Simulation summary

monoclinic SbP₂ (space group C2/m) was studied in r2SCAN+rVV10, where its mean atomic volume equals 23.9 Å^3/atom.

Within r2SCAN+rVV10, monoclinic C₈H₁₄O₁₂Sr₂ (space group P2₁/c) is found to have a second-order elastic constant C44 of 16.8 GPa, a second-order elastic constant C55 of 24.6 GPa, a second-order elastic constant C66 of 15.6 GPa, a second-order elastic constant C15 of -6.0 GPa, a second-order elastic constant C25 of -12.5 GPa and a second-order elastic constant C35 of 12.5 GPa.

Within DFT (r2SCAN), monoclinic Sr₂RhAg (space group P2₁/m) is found to have a mean atomic volume of 28.0 Å^3/atom.

monoclinic K₄CdZnGe₂ (space group C2/m) was studied in r2SCAN shifted to the HSE06 gap, where its refractive index at 589 nm for light polarized along b equals 3.70, its n (λ = 589 nm, E at 29° to a) equals 4.95 and its refractive index at 589 nm at 30° to the c axis equals 5.03.